DFT results

r2SCAN+rVV10 gives palladium sulfite (PdSO₃) (No. 11) (remark: without LO-TO splitting) a highest phonon wavenumber at q = 0 (without LO–TO splitting) of 1098 cm^-1.
r2SCAN meta-GGA gives scandium dioxide (ScO₂) (No. 137) a bulk modulus B_0 of 184 GPa.
r2SCAN meta-GGA predicts that Ru-99 Mossbauer data on ScTa₂Ru₂ (No. 63) has a mean IS (vs. metallic Ru) of -0.04 mm/s.
HSE06 hybrid DFT predicts that a F substitutional on O paired with a Li substitutional on Mg in periclase (magnesium oxide) has a binding energy (E_F at the VBM, positive if bound) of 0.36 eV, a binding energy (E_F at midgap, positive if bound) of 0.77 eV, a binding energy (E_F at the CBM, positive if bound) of 0.77 eV and a binding energy (neutral defects, positive if bound) of 6.93 eV.
rSCAN gives TaWAs₂ (No. 44) a density of states N(E) averaged over approximately E_F ± 0.2 eV of 0.343 states/eV per atom and a mean Fermi velocity ⟨v_F⟩ of 5.126 10⁵ m/s.
r2SCAN+rVV10 gives amorphous (SnO₂)₀.₆₈₄(In₂O₃)₀.₃₁₆ (remark: a learned potential made the glass) a mass density of 6.696 g/cm³, a modulus of elasticity of 123.389 GPa, an average cation coordination number of 5.827, an average bond length d_avg of 2.110 Å and a formation energy per atom (E_form) of -1.778 eV per atom.
r2SCAN meta-GGA gives Er₂O₂(CN₂) (No. 164) a F_vib(50 K) of 85 meV per atom, a F_vib(100 K) of 83 meV per atom, a F_vib(200 K) of 74 meV per atom, a F_vib(298 K) of 57 meV per atom, a F_vib(600 K) of -28 meV per atom and a F_vib(1000 K) of -193 meV per atom.
r2SCAN meta-GGA predicts that AgHfO(PO₄) (No. 15) (remark: without LO-TO splitting) has a highest phonon wavenumber at q = 0 (without LO–TO splitting) of 1078 cm^-1.